| Compound | Method | Remark | Result |
|---|---|---|---|
| LaScO3(001)–Co(0001) interface | r2SCAN+rVV10 with HSE06 band edges | - | Schottky barrier Φn 2.40 eV |
| Zr5Si3/H-terminated diamond(111) Schottky contact | r2SCAN with HSE06 band edges | this method failed its lab check | Schottky barrier Φn 4.43 eV; Schottky barrier Φp 0.87 eV |
| Ti5Si3/InGaAs2(110) Schottky contact | r2SCAN with HSE06 band edges | this method failed a lab check: a barrier's change between two contacts on one III–V crystal; this method failed a lab check: a barrier's change between two nitrides or other such compounds on Si or Ge | Schottky barrier Φn -0.38 eV; Schottky barrier Φp 0.89 eV |
| Li on InP(001) | r2SCAN with HSE06 band edges | this method failed a lab check: a barrier's change between two contacts on one III–V crystal; this method failed a lab check: a barrier's change between two nitrides or other such compounds on Si or Ge | Schottky barrier Φn -0.487 eV; Schottky barrier Φp 1.82 eV |